Q: What does r2SCAN give for RbC₂O₂ in No. 12?
A: The CBM effective mass is 5.50 mₑ.

Q: What does r2SCAN+rVV10 give for CsKSiSe3 in C2/m?
A: The CBM effective mass is 0.94 mₑ.